At the r²SCAN level, SbP2O6 (Cmcm) shows a ħω_p (intraband, unscreened) of 1.80 eV, a smallest principal Drude plasma energy ħω_p of 0.11 eV, a lowest volume plasmon energy E_p of 1.68 eV, an onset of interband transitions of 3.78 eV, an optical transparency window width ΔE above the plasmon of 2.09 eV and an α_s (opaque sample) of 78 %.